Simulation summary

a (111)-oriented CuGa2Ti surface in P4/mmm (outermost layer CuGa2Ti, subsurface CuGa2Ti) was studied in r2SCAN, where its work function Φ equals 4.35 eV. Within HISS, a slab model of the (0001) surface of Cr2Mn (~12 Å slab cut parallel to the {111} planes of the cubic parent structure) is found to have a work function Φ of 4.24 eV. The (110) facet of mohite (dicopper tin trisulfide) (outermost layer Cu, subsurface S, Cu and S) was studied in r2SCAN, where its work function Φ equals 4.03 eV. a (011)-oriented ordered Sr0.75Ca0.25FeO3 surface in Amm2 (outermost layer a half layer of O, subsurface Sr2Fe2O) was studied in r2SCAN, where its work function Φ equals 5.67 eV. a (0001)-oriented ordered Ga0.5Al0.5Sb0.5As0.5 surface in R3m (outermost layer Sb, subsurface Al) was studied in r2SCAN+rVV10, where its work function Φ equals 5.96 eV. Within r2SCAN, a (110)-oriented AgCu4Zr surface in F-43m (outermost layer a half layer of Cu, subsurface ZrCu2Ag) is found to have a work function Φ of 4.48 eV. Within r2SCAN, the (10-10) surface of MoRu3 in P63/mmc (ending in 2 Ru over MoRu) is found to have a work function Φ of 4.73 eV. The (021) surface of CeMnO3 in Pnma was studied in r2SCAN, where its work function Φ equals 3.74 eV. Within r2SCAN, a (150)-oriented Sn4Sr surface in Cmcm (outermost layer SrSn, subsurface 6 Sn) is found to have a work function Φ of 3.66 eV. Within r2SCAN, a (118)-oriented ordered Hf0.5Zr0.5Al3 surface in I4/mmm is found to have a work function Φ of 4.15 eV. Within PBEsol, a (100)-oriented Au3InSn surface in Pmmn (d_slab = 11.1 Å) is found to have a work function Φ of 4.46 eV. Within r2SCAN, a (111)-oriented Ir5SiTi surface in P4/mmm is found to have a work function Φ of 5.00 eV. In experiments on the (110) surface of Si (Fd-3m), the work function is 4.7 eV (single crystal, (110) face, clean reconstructed surface). a (110)-oriented silicon-I surface (outermost layer Si, subsurface Si) was studied in r2SCAN, where its work function Φ equals 5.19 eV. a (211)-oriented Os4PaSc3 surface in Im-3m was studied in r2SCAN, where its work function Φ equals 3.08 eV. Within r2SCAN, a (001)-oriented Ag8Rh surface in I4/mmm (d_slab = 8.1 Å) is found to have a work function Φ of 4.38 eV. Within r2SCAN, a (001)-oriented Ag3AuF12 surface in P-1 (outermost layer a half layer of F, subsurface F and F) is found to have a work function Φ of 8.94 eV. a (110)-oriented AgAu4Mg surface in C2/m (outermost layer a half layer of Au, subsurface Ag) was studied in r2SCAN, where its work function Φ equals 4.48 eV. Within r2SCAN, a (001)-oriented Nb2PtRh surface in I4/mmm (outermost layer a half layer of RhPt, subsurface 2 Nb) is found to have a work function Φ of 4.32 eV. Within r2SCAN, a (210)-oriented GeLuNi surface in Pnma (non-spin-polarized) is found to have a work function Φ of 4.02 eV. Within TASK, a (111)-oriented Cl6Rb2Ta surface in Fm-3m (d_slab = 23.0 Å) is found to have a work function Φ of 2.92 eV. a (0001)-oriented La5Pb3 surface in P63/mcm was studied in r2SCAN, where its work function Φ equals 2.66 eV. a (001)-oriented ordered Ni4In1.5Ga0.5N surface in P21/m (non-spin-polarized) was studied in r2SCAN, where its work function Φ equals 4.45 eV. Within r2SCAN, a (110)-oriented GaN4Ti8 surface in I4/m is found to have a work function Φ of 3.68 eV. Within r2SCAN, a (101)-oriented Pd2Si2Tb surface in I4/mmm (outermost layer Pd, subsurface Si) is found to have a work function Φ of 4.88 eV.